DFT results

Crystal & Space group & Theory & Remark & Result \\
\hline
Hf$_{6}$N$_{2}$TiZr & P4/mmm & SevenNet-l3i5 (machine-learned potential) & - & volume of the conventional unit cell (10 atoms) 181.7 Å³; volume per atom 18.17 Å³ \\
LaYGeN2O2 & P3m1 & MACE-MPA-0 (machine-learned potential) & - & unit-cell volume 121.5 Å³; number of atoms in the cell 7; volume per atom 17.36 Å³ \\
CdO$_{6}$PtTe & P$\bar{3}$1c & r2SCAN+rVV10 & - & volume of the conventional unit cell 222.8 Å³; number of formula units Z 2; volume per atom 12.38 Å³ \\
AlIr$_{2}$Mg$_{2}$ & Immm & optPBE-vdW & - & unit cell volume (10 atoms) 171.9 Å³ \\
Ni$_{3}$O$_{6}$Tl & C2/m & DFT (PBEsol) & - & cell volume V (20 atoms) 260.7 Å³ \\
BrCl$_{3}$Ge$_{2}$Y$_{4}$ & Pmm2 & HSEsol & - & conventional cell volume (10 atoms) 271.7 Å³; volume per atom 27.17 Å³ \\
Si$_{8}$TaTi$_{3}$ & Cm & DFT (PBE) & - & unit-cell volume 348.2 Å³; number of formula units Z 2 \\
CaZrSb & P4/nmm & DFT (r2SCAN) & - & volume of the conventional unit cell 160.6 Å³; number of atoms in the cell 6 \\
AsB$_{2}$P & P$\bar{4}$m2 & DFT (PBEsol) & - & volume of the unit cell 50.20 Å³; number of atoms in the cell 4 \\
CdTe & P63/mmc & RPBE & - & cell volume (4 atoms) 121.3 Å³ \\
Cl$_{6}$Cs$_{2}$Pt & Fm$\bar{3}$m & DFT (PBE) & - & unit cell volume 1187 Å³; number of formula units Z 4 \\
AgH$_{2}$LiO$_{2}$ & Pma2 & SevenNet-0 (machine-learned potential) & doubtful: it relaxed to a cell whose proportions differ from the given one's by over 8% & volume of the conventional unit cell (Z = 2) 125.2 Å³ \\
Ag$_{2}$Cr$_{3}$Se$_{6}$Te & P$\bar{6}$2m & MACE-MPA-0 (machine-learned potential) & - & volume of the conventional unit cell 246.6 Å³; number of formula units Z 1 \\
Sn3Se2Te & C2/c & DFT (PBEsol) & - & volume of the conventional unit cell 668.3 Å³; number of atoms in the cell 24 \\
BIn$_{2}$LaO$_{6}$ & R32 & SevenNet-l3i5 (machine-learned potential) & - & conventional cell volume (hexagonal axes) 392.9 Å³; number of atoms in the cell 30 \\
rhombohedral B4C & R-3m & PET-OMATPES (a learned potential that was trained on r2SCAN), at its own relaxed structure and not DFT's & - & unit cell volume (hexagonal axes) 332.1 Å³; number of atoms in the cell 45; volume per atom 7.380 Å³ \\